Ba2Bi2O7 (space group Imma), Sr substituting for Ba (site 2 of 2), 1/8 substitution
functional: HSE06
substitution energy: -0.05 eV

Zr3Mo3N4 (space group R32), W substituting for Zr, 1 in 12
functional: r2SCAN+SOC
remark: doubtful: it includes the strain energy of another functional's geometry
substitution energy: 2.60 eV

ordered In0.6Ga0.4N (space group I-4m2), Ge substituting for Ga, 1/10 substitution
functional: MACE-MPA-0 (machine-learned potential)
substitution energy: 0.78 eV

ordered Cs2.5K0.5Bi (space group P-6m2), Ba substituting for K, 1/4 substitution
functional: r2SCAN
substitution energy: -0.18 eV